{"compound": "monoclinic Ga2Se2S", "space_group": "Cm", "method": "r²SCAN+D4", "enthalpy of formation [eV atom⁻¹]": -0.74}
{"compound": "Tl3Cu2Br2Cl5", "space_group": "I4/mmm", "method": "r²SCAN+U+rVV10", "enthalpy of formation [eV atom⁻¹]": -0.87}